Calculated properties

compound & space group & case & theory & result \\
\hline
La3Ni2Pd2Si4 & Immm & - & r²SCAN & bulk modulus B 109 GPa \\
Pt(Se$_{1-x}$S$_{x}$)$_{2}$ (x = 0.757) & No. 164 & random solid solution & HSE & calculated energy band gap 0.9 eV \\
monoclinic KBr$_{2}$ & No. 12 & biaxially strained by +4.5% in the (100) plane & AM05 & lowest optical phonon frequency at Γ (imaginary shown as negative) 24.56 cm-1 \\
hexagonal Al$_{5}$Mg & No. 187 & - & r²SCAN & D(E$_{F}$) 0.34 per eV per atom \\
cubic Mn$_{4}$Cu$_{3}$O$_{12}$ & No. 204 & - & r2SCAN+U & elastic stiffness C11 395 GPa; elastic stiffness C12 126 GPa; elastic stiffness C44 104 GPa \\
hexagonal Co$_{4}$Nb$_{2}$P$_{3}$ & No. 189 & - & r²SCAN & total magnetic moment per atom 0.3 μB/atom \\
rhombohedral PbAg$_{2}$SrCl$_{6}$ & No. 148 & pressure: 1.5 GPa & evGW0@r2SCAN & calculated minimum direct band gap 5.585 eV \\
C14H14N2 & P-1 & - & r2SCAN+rVV10 & E$_{f}$ 0.0 eV/atom \\